crystal, space group, system, functional, coefficient of the T-linear term in the electronic heat capacity [mJ/(mol K²)]
MnFe, #166, -, PBEsol+DMFT, 15.424
NiAuIn2, R3m, -, PBEsol+DMFT, 6.672
CaFeNiSi2, #119, "biaxial ε∥ = -2%, (001) plane", PBEsol+DMFT, 6.105
YRhPO, P4/nmm, "(100) surface, 11.7 Å film", PBEsol+DMFT, 1.248
MoGeO2, #166, uniaxial strain ∥ [11-20]: -2%, PBEsol+DMFT, 3.248
RuCoSi, P4/nmm, -1.5% biaxial strain in the (001) plane, PBEsol+DMFT, 15.402
Mg2NbIr, #216, "(110)-oriented surface, 4.5 Å thick", PBEsol+DMFT, 7.524
Hf2MoSe3Te3, #156, -, PBEsol+DMFT, 6.165
Ni3Te4, R-3m, at 10 GPa, PBEsol+DMFT, 13.328
VFeCoGa, #216, "biaxial ε∥ = -0.8%, (001) plane", PBEsol+DMFT, 26.420
Nb5W4Mo, #123, "(110)-oriented surface, 4.5 Å thick", PBEsol+DMFT, 44.31
Nb2Co, P-3m1, -1% biaxial strain in the (0001) plane, PBEsol+DMFT, 19.947
PtPd3Ni4, #139, "biaxial ε∥ = +1.5%, (001) plane", PBEsol+DMFT, 88.88
Zr2NiAs4, #115, -, PBEsol+DMFT, 5.201
NbAu2Ag, #123, -, PBEsol+DMFT, 6.684
IrNi3Ag4, #160, -, PBEsol+DMFT, 49.968
ScVN2, #166, lattice parameters set to ScTiN2 values, PBEsol+DMFT, 8.828
V2AlN, P63/mmc, -, PBEsol+DMFT, 7.104
Ru2CoAl2, #139, -, PBEsol+DMFT, 55.40
Ti5Pb, #65, -, PBEsol+DMFT, 21.870
Mg2AuRh, #225, lattice parameters set to Mg2AuAg values, PBEsol+DMFT, 5.964
Zr3Ti2Ag, P4/mmm, "(110) surface, 8.7 Å film", PBEsol+DMFT, 30.084
PdSe2, P21/c, -, PBEsol+DMFT, 0.987
HfV3P2, #107, -, PBEsol+DMFT, 15.756
SmCoGe, #62, -, PBEsol+DMFT, 4.176
VO, R-3m, -, PBEsol+DMFT, 6.248
Hf2Co2Zn, #71, -, PBEsol+DMFT, 11.125
Fe9Al2Zn, #164, -, PBEsol+DMFT, 286.6
CdFeSn, #129, -, PBEsol+DMFT, 33.60
PtNiSi4, #166, -, PBEsol+DMFT, 4.470
VTa5Pt2, #115, -, PBEsol+DMFT, 34.624
Ni6InSb, #187, -, PBEsol+DMFT, 15.832